Crystal & Functional & Remark & Result \\
\hline
amorphous Ni40Pd40P20 & r2SCAN meta-GGA & a learned potential made the glass & harmonic heat capacity (100 K) 0.205 J/(g K); harmonic heat capacity (150 K) 0.261 J/(g K); harmonic heat capacity (200 K) 0.291 J/(g K); harmonic heat capacity (250 K) 0.308 J/(g K); harmonic heat capacity (300 K) 0.318 J/(g K); harmonic heat capacity (400 K) 0.329 J/(g K) \\
non-crystalline Te$_{88}$Ga$_{12}$ & r²SCAN+rVV10 & a learned potential made the glass & harmonic heat capacity (500 K) 0.205 J/(g K); harmonic heat capacity (600 K) 0.205 J/(g K) \\